DFT results

With r2SCAN meta-GGA, we obtain for Cu2SnS4 (I-4) a volume of the unit cell (14 atoms) of 292.3 Å³. With r2SCAN meta-GGA, we obtain for double perovskite AlSr<sub>2</sub>SbO<sub>6</sub> a volume of the unit cell of 469.2 Å³, a number of atoms in the cell of 40 and a volume per atom of 11.73 Å³.